## Ti2V2CN (Imm2)
PBEsol results
cell volume: 140.9 Å³
number of atoms in the cell: 12
volume per atom: 11.74 Å³

## ScInO3 (P63/mmc)
PET-MAD-S 1.6 (machine-learned potential) results
cell volume: 127.7 Å³
number of formula units Z: 2